DFT results

According to r2SCAN+rVV10, β-tin(II) sulfide has an E_form of -0.50 eV/atom. In experiments on SnS (Pnma), the formation enthalpy is -100 kJ/mol (298 K).
According to r2SCAN with HSE06 band edges, substitutional cobalt on the zinc site in Zn2Si2As3P (C2, monoclinic) (at the defect's most favorable μ limit) has a defect formation energy with EF halfway between the VBM and CBM of 1.02 eV.
At the r2SCAN level, the 119Sn Mössbauer spectrum of La2IrSn3 (Cm) shows a mean isomer shift δ with respect to CaSnO3 or SnO2 of 2.01 mm/s.
According to r2SCAN, YScGe2O7 (C2, monoclinic) has an Y-projected ⟨ωph⟩ of 183 cm⁻¹, a Sc-projected ⟨ωph⟩ of 287 cm⁻¹, a Ge-projected ⟨ωph⟩ of 302 cm⁻¹ and an O-projected ⟨ωph⟩ of 460 cm⁻¹.
At the r2SCAN level, η2-CuAl shows an electrical resistivity at 300 K of 4.8 μΩ·cm. Experiment gives it a resistivity of 11.4 μΩ cm.
According to r2SCAN+rVV10, Rb4AuH3 (Pmmm) has an E_above_hull of 63 meV atom⁻¹, an atomisation energy per atom of 1.98 eV/atom, a ρ of 3.65 g/cm^3 and an E_form (SOC) of -0.195 eV/atom.
According to r2SCAN+rVV10 shifted to the HSE06 gap, La3CI5 (P-1, triclinic) has a principal refractive index at 589 nm (41° from a) of 2.12, a refractive index at 589 nm in a direction 13° from the b axis of 2.48 and a principal index of refraction at λ = 589 nm with vibration direction 58° from c of 2.95.
At the r2SCAN with HSE06 band edges level, an interstitial hydrogen atom in La4Al2O9 (P2_1/c, monoclinic) shows a charge-state transition level (+/−) referenced to the VBM of 3.75 eV and a charge-state transition level (+/−) under the CBM of 1.96 eV.
At the HSE06 level, RbSc3O5 (Pnma, orthorhombic) shows a calculated bandgap energy of 5.62 eV.
According to PET-MAD-S 1.6 (machine-learned potential), V2CGe MAX phase has an E_form of -0.56 eV/atom.
At the r2SCAN+rVV10 level, V-terminated V2AlC(0001) with a Pd(111) overlayer (remark: this method failed its lab check) shows a separation work of 5.29 J m-2, a W_adh (upper limit 2 × metal surface energy) of 3.78 J m-2 and a contact angle (CA) of 0 degrees.
At the r2SCAN with HSE06 band edges level, a barium monovacancy in Ba2TiOF6 (Cc, monoclinic) (Wyckoff position 4a at (0, 0.12, 0), chemical potentials most favourable to the defect) (remark: further charges may be stable) shows a defect formation energy with EF halfway between the VBM and CBM of 2.85 eV.
According to r2SCAN, La16Al13 (P-62m, hexagonal) has an avg. Bader charge (La) of 0.93 e and an avg. Bader charge (Al) of -1.14 e.
At the PBEsol level, Mg6GeO8 (Fm-3m, cubic) shows an E_form of -2.65 eV/atom.
At the rev-vdW-DF2 level, AlBN2 (Cm) shows a lowest ω_opt(Γ) (< 0 if imaginary) of 241.6 cm⁻¹, an isotropic average of the lattice thermal conductivity tensor at 300 K of 191.0 W m⁻¹ K⁻¹ and a direction-averaged lattice contribution to the thermal conductivity at 300 K with every element isotopically pure of 197.0 W m⁻¹ K⁻¹.
At the r2SCAN with spin–orbit coupling level, electrons in Ba3Sc2F12 (P4/mbm, tetragonal) (remark: The electrons are so heavy that they may hop rather than move in bands, which the calculation assumes) shows a Seebeck coefficient at 900 K and a carrier concentration of 1e+18 cm⁻³ of -842 μV K⁻¹, a Seebeck coefficient at 900 K and a carrier concentration of 1e+19 cm⁻³ of -644 μV K⁻¹, a Seebeck coefficient at 900 K and a carrier concentration of 1e+20 cm⁻³ of -446 μV K⁻¹ and a Seebeck coefficient at 900 K and a carrier concentration of 1e+21 cm⁻³ of -247 μV K⁻¹.
According to r2SCAN with spin–orbit coupling, Ag2Ga2SeS3 (C2, monoclinic) has a S (undoped, 900 K) of -618 μV K⁻¹.
According to r2SCAN+rVV10, RbTbS2 (R-3m, rhombohedral) has a Rb c-axis RMS displacement at 298 K of 0.107 Å, a 298 K rms displacement ⟨u_⊥c²⟩^(1/2) of rubidium atoms of 0.127 Å, a Tb c-axis RMS displacement at 298 K of 0.093 Å, a 298 K rms displacement ⟨u_⊥c²⟩^(1/2) of terbium atoms of 0.081 Å, a S c-axis RMS displacement at 298 K of 0.092 Å and a 298 K rms displacement ⟨u_⊥c²⟩^(1/2) of sulfur atoms of 0.091 Å.
At the r2SCAN level, Ca3Pt2Ag (P4/mmm, tetragonal) shows a Fermi-level DOS including spin-orbit effects of 0.30 per eV per atom.
According to r2SCAN+U, the (100) facet of Mg5V6O10F2 (P4/mmm, tetragonal) (remark: may be polar) has a surface energy σ of 1.19 J m-2.
According to HSE06, the (100) facet of Sr2ZnSb2 (Cmc2_1, orthorhombic) (film thickness 4.6 Å) has a surface ionization potential of 3.21 eV.
At the r2SCAN level, La2W4SiGe3C2 (I4mm, tetragonal) shows a lowest ω_opt(Γ) (< 0 if imaginary) of 61.03 cm⁻¹.
According to r2SCAN, the (001) surface of ZrRh4Zn2Ga (P4/mmm) (ending in half a plane of ZnGa over 2 Rh) has an E_vac − EF of 4.42 eV.
At the MS1 level, Sn5Ge7 (P3m1) shows a calculated energy of the lowest unoccupied state relative to the highest occupied state of 0.000 eV.
According to HSE06, FeGe2 (I4/mcm) (-2.4% uniaxial strain along [001]) (remark: doubtful; without LO-TO splitting) has a top zone-centre optical mode of 317 cm⁻¹.
According to r2SCAN, Ca3MgTe4 (Cmmm, orthorhombic) has an E_form of -1.67 eV/atom.
According to SCAN+rVV10, a neutral molybdenum monovacancy in a sheet of WMoS4 (24-atom supercell) has an ionization potential of 5.95 eV.
According to AM05, naquite (iron monosilicide) has an E_form of -0.68 eV/atom. In the lab, FeSi (P213) shows a formation enthalpy of -78.659 kJ/mol (298 K).
At the HSE06 level, Pt2Tl3 (P-3m1, trigonal) shows a bulk modulus B0 of 88 GPa.
At the r2SCAN level, Rb2TlYF6 (P2_1/c, monoclinic) shows a Vzz at the Rb nucleus of -2.91 ×10²¹ V/m², an EFG asymmetry (Rb) of 0.81, a magnitude of e²qQ/h at the Rb site of 9.41 MHz, a highest zero-field quadrupole resonance frequency of the Rb nuclei of 5.19 MHz, a Vzz at the Tl nucleus of -4.14 ×10²¹ V/m² and an EFG asymmetry (Tl) of 0.54.
According to HSE06, Sr4N2HI (R-3m) has a calculated bandgap energy of 2.87 eV.
According to HSE06, ZnFeNpO6 (P-31c, trigonal) has a calculated bandgap energy of 2.54 eV.